Calculated properties

WTiSi4 in Amm2 | DFT (PBE) | unit-cell volume: 170.0 Å³ | number of formula units Z: 2
Ta3CsS6 in P6_3/mcm | r2SCAN meta-GGA | conventional cell volume: 523.2 Å³ | number of atoms in the cell: 20
InAsS in P2_1/m | DFT (PBEsol) | unit cell volume (Z = 2): 127.9 Å³
NiV in I4_1/amd | r2SCAN meta-GGA | conventional cell volume: 96.32 Å³ | number of formula units Z: 4